{"formula": "MgGeN2 (magnesium germanium nitride)", "sg": "R-3m", "xc": "r2SCAN", "mean coefficient of linear thermal expansion at room temperature [10⁻⁶/K]": 8.323, "thermodynamic Grüneisen parameter γth at room temperature": 1.668, "constant-pressure heat capacity at room temperature [J/(mol K)]": 72.56, "entropy (298.15 K) [J/(mol K)]": 56.40}
{"formula": "TaNb3As4", "sg": "C2", "xc": "PBEsol", "mean coefficient of linear thermal expansion at room temperature [10⁻⁶/K]": 6.054, "thermodynamic Grüneisen parameter γth at room temperature": 1.472, "constant-pressure heat capacity at room temperature [J/(mol K)]": 184.56, "entropy (298.15 K) [J/(mol K)]": 222.80}
{"formula": "Mg3BeSe4", "sg": "P-43m", "xc": "r2SCAN", "mean coefficient of linear thermal expansion at room temperature [10⁻⁶/K]": 6.778, "thermodynamic Grüneisen parameter γth at room temperature": 0.736, "constant-pressure heat capacity at room temperature [J/(mol K)]": 179.68, "entropy (298.15 K) [J/(mol K)]": 236.00}
{"formula": "Cd4TeSe3", "sg": "P-43m", "xc": "PBEsol", "mean coefficient of linear thermal expansion at room temperature [10⁻⁶/K]": 4.276, "thermodynamic Grüneisen parameter γth at room temperature": 0.467, "constant-pressure heat capacity at room temperature [J/(mol K)]": 193.52, "entropy (298.15 K) [J/(mol K)]": 354.64}
{"formula": "ordered MgTe0.5Se0.5", "sg": "P-4m2", "xc": "PBEsol", "mean coefficient of linear thermal expansion at room temperature [10⁻⁶/K]": 4.725, "thermodynamic Grüneisen parameter γth at room temperature": 0.452, "constant-pressure heat capacity at room temperature [J/(mol K)]": 46.62, "entropy (298.15 K) [J/(mol K)]": 72.12}
{"formula": "MoAs (molybdenum monoarsenide)", "sg": "P-6m2", "xc": "PBEsol", "mean coefficient of linear thermal expansion at room temperature [10⁻⁶/K]": 6.157, "thermodynamic Grüneisen parameter γth at room temperature": 1.510, "constant-pressure heat capacity at room temperature [J/(mol K)]": 46.48, "entropy (298.15 K) [J/(mol K)]": 54.02}
{"formula": "chalcopyrite CuBSe2", "sg": "I-42d", "xc": "PET-OMAD-S (machine-learned potential)", "mean coefficient of linear thermal expansion at room temperature [10⁻⁶/K]": 7.829, "thermodynamic Grüneisen parameter γth at room temperature": 1.056, "constant-pressure heat capacity at room temperature [J/(mol K)]": 85.56, "entropy (298.15 K) [J/(mol K)]": 108.32}
{"formula": "SrMg5N2Sb2", "sg": "I4/mmm", "xc": "PBEsol", "mean coefficient of linear thermal expansion at room temperature [10⁻⁶/K]": 14.80, "thermodynamic Grüneisen parameter γth at room temperature": 1.643, "constant-pressure heat capacity at room temperature [J/(mol K)]": 227.1, "entropy (298.15 K) [J/(mol K)]": 280.4}
{"formula": "Ru3Zr2Si", "sg": "P-3m1", "xc": "PET-OMAD-S (machine-learned potential)", "mean coefficient of linear thermal expansion at room temperature [10⁻⁶/K]": 7.345, "thermodynamic Grüneisen parameter γth at room temperature": 1.859, "constant-pressure heat capacity at room temperature [J/(mol K)]": 139.80, "entropy (298.15 K) [J/(mol K)]": 168.18}
{"formula": "L12 titanium trialuminide (TiAl3)", "xc": "r2SCAN", "mean coefficient of linear thermal expansion at room temperature [10⁻⁶/K]": 10.67, "thermodynamic Grüneisen parameter γth at room temperature": 1.564, "constant-pressure heat capacity at room temperature [J/(mol K)]": 89.96, "entropy (298.15 K) [J/(mol K)]": 87.92, "observed": "TiAl3 (I4/mmm): linear thermal expansion coefficient 14 10⁻⁶/K; TiAl3 (γ, I4/mmm): standard entropy 94.6 J/(mol K) (298 K); TiAl3 (I4/mmm): heat capacity 98.38 J/(mol K) (298 K)"}
{"formula": "rock-salt magnesium selenide (MgSe)", "sg": "Fm-3m", "xc": "PET-OMAD-S (machine-learned potential)", "mean coefficient of linear thermal expansion at room temperature [10⁻⁶/K]": 19.64, "thermodynamic Grüneisen parameter γth at room temperature": 1.920, "constant-pressure heat capacity at room temperature [J/(mol K)]": 48.76, "entropy (298.15 K) [J/(mol K)]": 67.56, "observed": "heat capacity 47.98 J/(mol K) (rock salt, 298 K), standard entropy 62.76 J/(mol K) (rock salt, 298 K)"}
{"formula": "Mg2Ge2PN3", "sg": "C2", "xc": "PET-OMAD-S (machine-learned potential)", "mean coefficient of linear thermal expansion at room temperature [10⁻⁶/K]": 6.040, "thermodynamic Grüneisen parameter γth at room temperature": 0.900, "constant-pressure heat capacity at room temperature [J/(mol K)]": 152.64, "entropy (298.15 K) [J/(mol K)]": 145.68}